Compound, Symmetry, System, Functional, Result
Ni2RhIn, "F-43m, no. 216", (1 1 1)-oriented surface, DFT-r2SCAN, specific surface energy 1.75 J/m2
Ni2CoSi, "P4/mmm, no. 123", -, DFT-r2SCAN, bulk elastic modulus 232 GPa
Hg3ZnS4, "P-43m, no. 215", "Zn-on-Hg antisite, under the most favorable growth conditions for the defect", r2SCAN+rVV10 with HSE06 band edges, formation energy with the Fermi level at midgap -0.02 eV
Mg6Ga5Sn, "Immm, no. 71", -, DFT-r2SCAN, mean atomic volume 19.3 Å³/atom
Pb(111) coating on Si3N4(10−10) (β-silicon nitride type), -, -, r2SCAN+rVV10 with HSE06 band edges, ΦBn 3.64 eV
Zn4BeS5, "I-4m2, no. 119", -, DFT-HSE06, calculated energy band gap 3.80 eV
Sr6Bi3As, "P21/c, no. 14", -, r2SCAN+rVV10 shifted to the HSE06 gap, refractive index at 589 nm in a direction 6° from the a axis 3.55; refractive index along the b axis at 589 nm 3.70; refractive index at 589 nm approximately along c* 3.83
C12H20CuN12Na2O18, P-1, -, r2SCAN+rVV10 shifted to the HSE06 gap, refractive index at 589 nm in a direction 26° from the a axis 1.45; principal refractive index at 589 nm (28° from b) 1.74; refractive index at 55° from [001] at a wavelength of 589 nm 1.75
Sc4PtCu2Zn, "R-3m, no. 166", -, DFT-r2SCAN, DOS(EF) (with SOC) 0.52 per eV per atom; cohesion energy calculated with SO coupling 4.40 eV/atom
LaCrO3, R-3c, "Ba substituting for La, 1 in 8", DFT-r2SCAN, ΔE_sub 3.02 eV
Rb4PtO4, "I4/m, no. 87", -, DFT-r2SCAN, magnetic moment 0.22 μ_B/atom
"ZnSe(110)/Zn3P2(100), lattice match 2", -, -, r2SCAN+rVV10, separation work 1.26 J/m2; shortest nearest-neighbor distance across the interface 2.33 angstrom; interface dipole 0.0962 eV